DFT results

When Re (0001) on HfSiO4 (100) is calculated with r²SCAN+rVV10 with HSE06 band edges, the n-type barrier height is 2.81 eV.

When Ni (111) on Ta2O5 (110) is calculated with r²SCAN+rVV10 with HSE06 band edges, the n-type barrier height is 1.75 eV.